Calculated properties

Task: estimate the r2SCAN-L result for ZnRhCuSi in F-43m.
Answer: unit-cell volume (16 atoms) 208.2 Å³

Q: What does MACE-MPA-0 (machine-learned potential) give for Nb2WRuO8 in Pmmm (remark: doubtful: it relaxed to a cell whose proportions differ from the given one's by over 8%)?
A: The volume of the unit cell (12 atoms) is 144.4 Å³.